Simulation summary

Sc6IrCu5 (Cmmm) by r2SCAN => electrons per atom (filled shells, Sc 3d) 1.9, band centre from the Fermi level (filled shells, Sc 3d) -2.07 eV, electrons per atom (filled shells, Ir 5d) 8.1, band centre from the Fermi level (filled shells, Ir 5d) -2.98 eV, electrons per atom (filled shells, Cu 3d) 9.7, band centre from the Fermi level (filled shells, Cu 3d) -3.32 eV
Zn4P6N12S (No. 217), p-type carriers by r2SCAN+SOC => Seebeck coefficient at 300 K (doping 1e+18 per cm³) 747 μV/K, Seebeck coefficient at 300 K (doping 1e+19 per cm³) 549 μV/K, Seebeck coefficient at 300 K (doping 1e+20 per cm³) 351 μV/K, Seebeck coefficient at 300 K (doping 1e+21 per cm³) 156 μV/K
Zn2Ag2TeO6 (No. 12) by MACE-MPA-0 (machine-learned potential) => formation energy -1.1 eV/atom
C18H32O22Y2 (No. 2) by r2SCAN+rVV10 => hole mass (along b) 3.2 m_e